Simulation summary

Mg2Cd3Se5 (space group No. 119); r2SCAN+SOC; intrinsic a-axis thermopower at 900 K: -723 uV/K; Sc (undoped, 900 K): -908 uV/K
Be2GeSiAs4 (space group No. 82); HSE06+SOC; Seebeck coefficient α at 600 K without doping: 19 uV/K; Seebeck coefficient α at 900 K without doping: 76 uV/K
Ba4Sn2O (space group P21/m); HSE06+SOC; intrinsic Seebeck coefficient along the least conductive principal axis at 300 K: -19 uV/K; intrinsic Seebeck coefficient along the least conductive principal axis at 600 K: -65 uV/K; intrinsic Seebeck coefficient along the least conductive principal axis at 900 K: -93 uV/K
γ-B; r2SCAN+SOC; Seebeck coefficient α at 900 K without doping: -203 uV/K
Hg3BeSe4 (space group I-42m); r2SCAN+SOC (remark: The undoped crystal's own electrons and holes change the coefficient by 10 μV/K or more up to 10¹⁹ per cm³ at 600 K and up to 10¹⁹ at 900 K, and the second set's often at heavier doping and lower temperature too. Those values, of which some even have their sign reversed, hang on the gap, and on giving electrons and holes the same relaxation time. r2SCAN usually makes a gap too narrow. HSE06 gives these bands a gap of 0.71 eV); intrinsic a-axis thermopower at 300 K: -358 uV/K; intrinsic a-axis thermopower at 600 K: -189 uV/K; intrinsic a-axis thermopower at 900 K: -136 uV/K; Sc (undoped, 300 K): -345 uV/K; Sc (undoped, 600 K): -171 uV/K; Sc (undoped, 900 K): -117 uV/K
Sr3ZnSb2O9 (space group No. 164); r2SCAN+SOC; intrinsic a-axis thermopower at 900 K: -596 uV/K; Sc (undoped, 900 K): -763 uV/K
Ge5Si11 (space group No. 1); HSE06+SOC; Seebeck coefficient α at 600 K without doping: -128 uV/K; Seebeck coefficient α at 900 K without doping: -38 uV/K
TmP (space group No. 225); DFT-HSE06; Seebeck coefficient α at 300 K without doping: -6 uV/K; Seebeck coefficient α at 600 K without doping: -11 uV/K; Seebeck coefficient α at 900 K without doping: -15 uV/K
Ba2NCl (space group No. 166); r2SCAN+SOC (remark: The undoped crystal's own electrons and holes change the coefficient by 10 μV/K or more up to 10¹⁸ per cm³ at 900 K, and the second set's often at heavier doping and lower temperature too. Those values hang on the gap, and on giving electrons and holes the same relaxation time. r2SCAN usually makes a gap too narrow. HSE06 gives these bands a gap of 1.88 eV); Seebeck coefficient α at 600 K without doping: -727 uV/K; Seebeck coefficient α at 900 K without doping: -558 uV/K
InMo3Se3 (space group No. 176); HSE06+SOC; Seebeck coefficient α at 300 K without doping: 9 uV/K; Seebeck coefficient α at 600 K without doping: 2 uV/K; Seebeck coefficient α at 900 K without doping: -1 uV/K
BeCdSn2As4 (space group No. 82); r2SCAN+SOC (remark: The undoped crystal's own electrons and holes change the coefficient by 10 μV/K or more up to 10¹⁸ per cm³ at 600 K and up to 10¹⁹ at 900 K, and the second set's often at heavier doping and lower temperature too. Those values, of which some even have their sign reversed, hang on the gap, and on giving electrons and holes the same relaxation time. r2SCAN usually makes a gap too narrow. HSE06 gives these bands a gap of 0.77 eV); Seebeck coefficient α at 300 K without doping: -484 uV/K; Seebeck coefficient α at 600 K without doping: -248 uV/K; Seebeck coefficient α at 900 K without doping: -149 uV/K
LiCaSb (space group No. 62); HSE06+SOC; intrinsic a-axis thermopower at 600 K: 660 uV/K; intrinsic a-axis thermopower at 900 K: 422 uV/K; intrinsic Sbb(600 K): -328 uV/K; intrinsic Sbb(900 K): -217 uV/K
ZnSiAsP (space group I212121); HSE06+SOC; intrinsic a-axis thermopower at 900 K: 141 uV/K; intrinsic Sbb(900 K): -123 uV/K; Sc (undoped, 900 K): -210 uV/K
CdSnSb2 (space group I-42d); r2SCAN+SOC (remark: The undoped crystal's own electrons and holes change the coefficient by 10 μV/K or more up to 10¹⁹ per cm³ at 300 K, up to 10¹⁹ at 600 K and up to 10²⁰ at 900 K, and the second set's often at heavier doping and lower temperature too. Those values, of which some even have their sign reversed, hang on the gap, and on giving electrons and holes the same relaxation time. r2SCAN usually makes a gap too narrow); intrinsic a-axis thermopower at 300 K: -66 uV/K; intrinsic a-axis thermopower at 600 K: -89 uV/K; intrinsic a-axis thermopower at 900 K: -117 uV/K; Sc (undoped, 300 K): -72 uV/K; Sc (undoped, 600 K): -83 uV/K; Sc (undoped, 900 K): -106 uV/K
BiTeSe (space group No. 12); HSE06+SOC; intrinsic Seebeck coefficient along the least conductive principal axis at 300 K: -58 uV/K; intrinsic Seebeck coefficient along the least conductive principal axis at 600 K: 100 uV/K; intrinsic Seebeck coefficient along the least conductive principal axis at 900 K: 147 uV/K
chalcopyrite LiInTe2; r2SCAN+SOC; Seebeck coefficient α at 900 K without doping: -23 uV/K
Zr2Ni2InBi (space group No. 122); HSE06+SOC; Seebeck coefficient α at 300 K without doping: -331 uV/K; Seebeck coefficient α at 600 K without doping: -183 uV/K; Seebeck coefficient α at 900 K without doping: -147 uV/K
Cd2GeP4 (space group No. 62); r2SCAN+SOC (remark: The undoped crystal's own electrons and holes change the coefficient by 10 μV/K or more up to 10¹⁸ per cm³ at 900 K, and the second set's often at heavier doping and lower temperature too. Those values hang on the gap, and on giving electrons and holes the same relaxation time. r2SCAN usually makes a gap too narrow. HSE06 gives these bands a gap of 1.26 eV); Seebeck coefficient α at 600 K without doping: -168 uV/K; Seebeck coefficient α at 900 K without doping: -87 uV/K
Zn3In2Te6 (space group No. 146); r2SCAN+SOC (remark: The undoped crystal's own electrons and holes change the coefficient by 10 μV/K or more up to 10¹⁸ per cm³ at 900 K, and the second set's often at heavier doping and lower temperature too. Those values hang on the gap, and on giving electrons and holes the same relaxation time. r2SCAN usually makes a gap too narrow. HSE06 gives these bands a gap of 1.25 eV); intrinsic a-axis thermopower at 600 K: -538 uV/K; intrinsic a-axis thermopower at 900 K: -345 uV/K; Sc (undoped, 600 K): -207 uV/K; Sc (undoped, 900 K): 43 uV/K
Ga2S3 (space group No. 166); r2SCAN+SOC (remark: The undoped crystal's own electrons and holes change the coefficient by 10 μV/K or more up to 10¹⁹ per cm³ at 600 K and up to 10²⁰ at 900 K, and the second set's often at heavier doping and lower temperature too. Those values, of which some even have their sign reversed, hang on the gap, and on giving electrons and holes the same relaxation time. r2SCAN usually makes a gap too narrow); intrinsic a-axis thermopower at 300 K: -792 uV/K; intrinsic a-axis thermopower at 600 K: -395 uV/K; intrinsic a-axis thermopower at 900 K: -262 uV/K; Sc (undoped, 600 K): 41 uV/K; Sc (undoped, 900 K): 32 uV/K
Mg2ZnCrN4 (space group No. 121); r2SCAN+SOC (remark: The undoped crystal's own electrons and holes change the coefficient by 10 μV/K or more up to 10¹⁹ per cm³ at 900 K, and the second set's often at heavier doping and lower temperature too. Those values hang on the gap, and on giving electrons and holes the same relaxation time. r2SCAN usually makes a gap too narrow. HSE06 gives these bands a gap of 1.91 eV); intrinsic a-axis thermopower at 600 K: -219 uV/K; intrinsic a-axis thermopower at 900 K: -159 uV/K; Sc (undoped, 600 K): -166 uV/K; Sc (undoped, 900 K): -75 uV/K
YAgCr2O8 (space group No. 82); r2SCAN+SOC (remark: The undoped crystal's own electrons and holes change the coefficient by 10 μV/K or more up to 10¹⁸ per cm³ at 900 K, and the second set's often at heavier doping and lower temperature too. Those values hang on the gap, and on giving electrons and holes the same relaxation time. r2SCAN usually makes a gap too narrow. HSE06 gives these bands a gap of 2.37 eV; The holes are so heavy that they may hop rather than move in bands, which the calculation assumes); Seebeck coefficient α at 900 K without doping: -609 uV/K
Ca3Ni7B2 (space group R-3m); r2SCAN+SOC (remark: The undoped crystal's own electrons and holes change the coefficient by 10 μV/K or more up to 10²¹ per cm³ at 300 K, up to 10²¹ at 600 K and up to 10²¹ at 900 K, and the second set's often at heavier doping and lower temperature too. Those values, of which some even have their sign reversed, hang on the overlap, and on giving electrons and holes the same relaxation time. r2SCAN can close a real gap. HSE06 gives these bands no gap); intrinsic a-axis thermopower at 300 K: -17 uV/K; intrinsic a-axis thermopower at 600 K: -18 uV/K; intrinsic a-axis thermopower at 900 K: -13 uV/K; Sc (undoped, 300 K): -21 uV/K; Sc (undoped, 600 K): -29 uV/K; Sc (undoped, 900 K): -26 uV/K
Ba4Te2SeS (space group No. 10); r2SCAN+SOC; Seebeck coefficient α at 900 K without doping: -525 uV/K